tungsten trioxide [P2₁, #4] / r2SCAN meta-GGA / unit cell volume (80 atoms): 1081 Å³
ZnCo₂Cr [Fm-3m, #225] / TM / unit cell volume (16 atoms): 177.4 Å³
Sr₂GeS₄ [Fd-3m, #227] / r2SCAN meta-GGA / conventional cell volume: 1468 Å³ / number of atoms in the cell: 56
anatase-type tin dioxide [I4₁/amd, #141] / SevenNet-0 (machine-learned potential) / unit-cell volume: 170.9 Å³ / number of atoms in the cell: 12
Na2ClBr [P4/mmm] / HSE06 hybrid DFT / unit cell volume: 98.88 Å³ / number of formula units Z: 1
CrHfSb₂ [P-3m1, #164] / SevenNet-l3i5 (machine-learned potential) (remark: not the ground state) / unit-cell volume (4 atoms): 89.03 Å³ / volume per atom: 22.26 Å³
VAg₂KO₄ [C2/c, #15] / r2SCAN+rVV10 / unit cell volume (32 atoms): 494.4 Å³
Al₄HgSb₄S [R3m, #160] / mBEEF / unit cell volume (hexagonal axes): 864.2 Å³ / number of atoms in the cell: 30
Sn₂LaKO₆ [Amm2, #38] / PET-OMat-S (machine-learned potential) / cell volume V (Z = 2): 277.9 Å³
Hg₂CdTe₃ [Imm2, #44] / DFT (PBEsol) / cell volume V: 413.9 Å³ / number of formula units Z: 2
PdYAs [P6₃mc, #186] / r2SCAN meta-GGA / unit cell volume (6 atoms): 119.5 Å³
IrTi₃ [Fm-3m, #225] / SevenNet-0 (machine-learned potential) (remark: not the ground state) / volume of the conventional unit cell (16 atoms): 253.3 Å³